LDA gives Ba$_4$SbBr$_5$ (Immm) (remark: doubtful: it includes the strain energy of another functional's geometry) a formation energy from the elements of -2.1 eV atom⁻¹. r2SCAN predicts that Ti4Ta2Sn3C3 (C2/c) has a computed E$_{gap}$ of 0.0 eV. r2SCAN+rVV10 and r2SCAN gives CuGaGeTe$_4$ (I$\bar{4}$) a highest longitudinal piezoelectric constant e of 0.19 C/m2, a maximum longitudinal piezoelectric coefficient d$_{33}$* of 3.8 pC/N, a max. shear d coefficient of 8.6 pC/N, a magnitude of the hydrostatic piezoelectric coefficient d$_h$ of 0.0 pC/N, a maximum longitudinal piezoelectric voltage coefficient of 28.5 mV m/N and a maximum k_t² of 0.4 %. r2SCAN with HSE06 band edges gives the point defect O$_\text{i}$ in BaTeO$_3$ (P2$_1$/m) (at the chemical potential limit most favorable to the defect) (remark: further charges may be stable) a formation energy at the VBM for charge state 0 of 2.22 eV, a formation energy at the VBM for charge state -1 of 3.58 eV and a formation energy at the VBM for charge state -2 of 6.08 eV. r2SCAN predicts that LaAsO$_4$ (I4$_1$/amd) has a 5d-projected electron count per La site in the occupied bands of 1.1, a band center ε_5d − E$_{VBM}$ of occupied La states of -2.48 eV, a 4f-projected electron count per La site in the occupied bands of 0.2, a band center ε_4f − E$_{VBM}$ of occupied La states of -1.49 eV, a 4s-projected electron count per As site in the occupied bands of 0.5 and a band center ε_4s − E$_{VBM}$ of occupied As states of -7.55 eV. r2SCAN+rVV10 predicts that Pbam Ti9Se2(100) on F-43m BN(110) (remark: this method failed a lab check: work of separation) has an interface separation energy of 2.75 J/m². r2SCAN predicts that LaMgPd (Pnma) has an average volume of lanthanum atoms by Bader partitioning of 24.8 Å³, an average volume of magnesium atoms by Bader partitioning of 8.9 Å³ and an average volume of palladium atoms by Bader partitioning of 38.0 Å³. r2SCAN predicts that NaZnHP$_2$O$_7$ (P$\bar{1}$) has a mean force-constant self-term for Na of 41 N/m, a mean force-constant self-term for Zn of 134 N/m, a mean force-constant self-term for H of 146 N/m, a mean force-constant self-term for P of 1032 N/m and a mean force-constant self-term for O of 374 N/m. r2SCAN+U predicts that the (0001) surface of NaFe(CO$_3$)(SeO$_3$) (R3) (remark: may be polar) has a γ$_{surf}$ of 0.4 J/m². r2SCAN with HSE06 band edges gives the point defect Cu$_\text{i}$ in SrCu$_2$O$_4$ (strontium copper oxide) (I4$_1$/a) (remark: further charges may be stable) a triple donor level (3+/2+) above E$_v$ of 0.11 eV, a triple donor level (3+/2+) below E$_c$ of 2.21 eV, a double donor level (2+/1+) above E$_v$ of 1.23 eV, a double donor level (2+/1+) below E$_c$ of 1.08 eV, a transition level (1+/1-) above E$_v$ of 2.09 eV and a transition level (1+/1-) below E$_c$ of 0.22 eV. r2SCAN gives a-W-Al-Mo (28 at.% Al and 26 at.% Mo, balance W) (remark: a learned potential made the glass) a density of 12.287 g/cc, an average CN of 12.617, a mean nearest-neighbour bond distance of 2.835 Å and an energy of formation ΔE$_f$ of 0.173 eV atom⁻¹. PBEsol+DMFT predicts that TaMoRh8 (Cmmm) has a largest long-lived d-shell local moment in the paramagnetic state of 0.143 μ_B, a maximum instantaneous local moment of a d shell of 1.759 μ_B and an effective mass enhancement of 1.204.